Calculated properties

When Ag3NaSSe3Zr (space group R3m) is calculated with r2SCAN+rVV10, the conduction-band effective mass is 0.30 m_0.
When C2Li2N2SSe (space group Pm) is calculated with r2SCAN, the conduction-band effective mass is 1.40 m_0.
When AgCaTe3Y (space group Cmcm) is calculated with r2SCAN, the conduction-band effective mass is 0.72 m_0.
We ran HSE06 on TiGaRuIr (space group R-3m) (2 + 2 superlattice) (remark: doubtful) and found that its conduction-band effective mass is 0.43 m_0.
We ran r2SCAN on B3H18LiMgN2 (space group P63/m) and found that its conduction-band effective mass is 0.86 m_0.
When Cs3KPo2O6 (space group P-3m1) is calculated with r2SCAN+rVV10, the conduction-band effective mass is 1.30 m_0.
When C10Br8N2 (space group P21/c) (at 3 GPa) is calculated with r2SCAN+D3(BJ)-ATM, the conduction-band effective mass is 1.68 m_0.
When Bi4Pb7Se13 (space group C2/m) is calculated with r2SCAN+rVV10, the conduction-band effective mass is 0.19 m_0.